Computed values

Task: estimate the r2SCAN+rVV10 with HSE06 band edges result for tetragonal SnO(001) with a cubic SrTiO3(100) overlayer.
Answer: valence band offset Ev(film) − Ev(substrate) -1.83 eV and conduction band offset Ec(film) − Ec(substrate) 1.27 eV

Q: What does r2SCAN give for Ca8PtSn2 (space group C2/m)?
A: The imaginary dielectric function ε2 (interband only) at 0.5 eV is 30, the imaginary dielectric function ε2 (interband only) at 0.75 eV is 29, the imaginary dielectric function ε2 (interband only) at 1 eV is 25, the imaginary dielectric function ε2 (interband only) at 1.25 eV is 20, the imaginary dielectric function ε2 (interband only) at 1.5 eV is 16 and the imaginary dielectric function ε2 (interband only) at 2 eV is 15.

Task: estimate the r2SCAN+U result for ZnMnSn2O6 (space group R3) (at 600 kelvin).
Answer: cubic anharmonic force as a percentage of the harmonic force at classical thermal displacements 21, percent of heat-carrying phonon scattering due to four-phonon processes 18 and tunnelling contribution as a percentage of thermal conductivity 17

Task: estimate the r2SCAN+rVV10 result for Li2ZnSiTeSe3 (space group Pmn21).
Answer: crystallographic density Dx 4.13 g cm⁻³, ΔE vs. competing phases 40 meV per atom and cohesive energy 3.38 eV/atom

Q: What does r2SCAN give for Hf2Cu (space group C2/m)?
A: The 5d-projected electron count per Hf site in the occupied bands is 3.1, the band center ε_5d − EF of occupied Hf states is -1.78 eV, the 3d-projected electron count per Cu site in the occupied bands is 9.6 and the band center ε_3d − EF of occupied Cu states is -3.81 eV.

Task: estimate the PBEsol result for CuSn2Sb3 (space group Cm).
Answer: calculated band gap 0.00 eV

Task: estimate the r2SCAN+D3(BJ) result for ZrTiSe2Te2 (space group P3m1) (uniaxially strained by -0.5% along [11-20]).
Answer: DOS within ~0.2 eV of EF 0.281 states/eV per atom, strain energy 0.197 meV per atom and applied uniaxial stress (σ > 0 for tension) -0.397 GPa

Task: estimate the B1WC result for Zn2Hg2SSe2Te (space group Amm2) (remark: doubtful: the run may have ended in a false, metastable or unconverged electronic or spin state).
Answer: median optical transition energy 3.878 eV

Q: What does r2SCAN with HSE06 band edges give for a Co dopant on a Mg site (CoMg) in BaSr2MgSi2O8 (space group P-3m1) (under the most favorable growth conditions for the defect) (remark: further charges may be stable)?
A: The charge-state +1 formation energy (EF at the VB maximum) is -1.28 eV, the charge-state 0 formation energy (EF at the VB maximum) is 0.31 eV and the charge-state -1 formation energy (EF at the VB maximum) is 4.89 eV.

Q: What does r2SCAN give for RhZn3 (space group P63/mmc)?
A: The imaginary dielectric function ε2 (interband only) at 0.5 eV is 52, the imaginary dielectric function ε2 (interband only) at 0.75 eV is 19, the imaginary dielectric function ε2 (interband only) at 1 eV is 12, the imaginary dielectric function ε2 (interband only) at 1.25 eV is 24, the imaginary dielectric function ε2 (interband only) at 1.5 eV is 16 and the imaginary dielectric function ε2 (interband only) at 2 eV is 13.

Q: What does WC give for AgCdSn (space group I4mm) (remark: doubtful)?
A: The ⟨vF⟩ is 10.68 10⁵ m/s.

Task: estimate the r2SCAN result for Nb2FeNiSn2 (space group I-42d).
Answer: bulk modulus 164 GPa